DFT results

LaY3O6 (R3)
functional: r2SCAN+U ΔSCF, scaled to measurement
estimated energy of the first Ce³⁺ 4f–5d absorption band: 3.23 eV

monoclinic LuSbO4 (P2/c), fixed LuBiO4 cell
functional: mTASK
calculated energy band gap: 3.13 eV

cubic SrMgNiH4 (P2_13)
functional: r2SCAN meta-GGA
Sr RMS displacement per axis at 0 K: 0.046 Å
Mg RMS displacement per axis at 0 K: 0.057 Å
Ni RMS displacement per axis at 0 K: 0.045 Å
H RMS displacement per axis at 0 K: 0.149 Å

orthorhombic RbNdMnTe3 (Cmcm)
functional: r2SCAN+rVV10
energy separation to the next valence band of the same spin: 0.00 eV